monoclinic Na₂LiVF₆ in P2₁/c, monoclinic by r²SCAN+U → volume of the unit cell (Z = 2) 222.2 Å³
SnGeCO in P3m1 by r²SCAN+rVV10 → conventional cell volume (4 atoms) 60.98 Å³
monoclinic Ni₂GaSnAl in P2/m, monoclinic by r2SCAN meta-GGA → conventional cell volume (10 atoms) 149.1 Å³
BaMgPCl in P4/nmm by DFT (PBEsol) → unit cell volume (8 atoms) 216.3 Å³, volume per atom 27.04 Å³
orthorhombic AlCu₃ in Pmmm, orthorhombic by DFT (PBEsol) → conventional cell volume (4 atoms) 48.18 Å³
Ag2TiMoO6 in P4/mmm by DFT (PBE) → volume of the conventional unit cell (Z = 1) 119.8 Å³
rhombohedral KSr₂InBr₆ in R3, rhombohedral by rMS-RPBEl → unit-cell volume (hexagonal axes, 30 atoms) 1279 Å³, volume per atom 42.63 Å³
Mo2S3 in P21/m by r2SCAN meta-GGA → volume of the conventional unit cell (Z = 2) 167.1 Å³